{"formula": "La4PdTe3", "sg": "Cmmm", "xc": "r²SCAN+rVV10", "conventional cell volume [Å³]": 520.5, "number of atoms in the cell": 16}
{"formula": "Sb3TeY4", "sg": "Cmmm", "xc": "PET-OMat-S (machine-learned potential)", "conventional cell volume (Z = 2) [Å³]": 476.7}
{"formula": "NaCl-type caesium hydride", "xc": "HSE06+D3", "unit cell volume [Å³]": 239.0, "number of atoms in the cell": 8, "volume per atom [Å³]": 29.87}
{"formula": "Al2PSb", "sg": "P3m1", "xc": "SevenNet-0+D3(BJ) (machine-learned potential)", "conventional cell volume [Å³]": 95.96, "number of formula units Z": 1, "volume per atom [Å³]": 23.99}
{"formula": "BrCl2La2", "sg": "R3m", "xc": "HSEsol", "unit-cell volume (hexagonal axes, 15 atoms) [Å³]": 425.9}
{"formula": "Ti4NbGe3", "sg": "I4/mcm", "xc": "DFT-r2SCAN", "unit cell volume [Å³]": 515.8, "number of atoms in the cell": 32, "volume per atom [Å³]": 16.12}
{"formula": "Pd2AgAu", "sg": "P2/m", "xc": "BEEF-vdW", "unit cell volume (Z = 1) [Å³]": 68.22}
{"formula": "AlO6TaTi", "sg": "P312", "xc": "DFT-r2SCAN", "cell volume V [Å³]": 90.36, "number of formula units Z": 1}